With r²SCAN+rVV10, we obtain for C₁₆H₈F₄I₂N₂S [No. 15] an E_hull of 368 meV atom⁻¹, a cohesion energy of 5.04 eV/atom, a D_calc of 2.32 g/cc and a formation energy with SOC of -0.155 eV/atom.

With r²SCAN+U, we obtain for BaWF₆ [No. 12] an E_hull of 0.0 meV atom⁻¹ and a D_calc of 5.98 g/cc.